At the r²SCAN level, Cu2Au6Ge in C2/m shows a theoretical Eg of 0.00 eV.

At the r²SCAN+rVV10 level, ZnGeBiAs in R3m shows a net spin moment of 0.00 Bohr magnetons per atom.